trigonal PNSe (No. 145) by r²SCAN => cell volume 168.1 Å³, number of atoms in the cell 9, volume per atom 18.68 Å³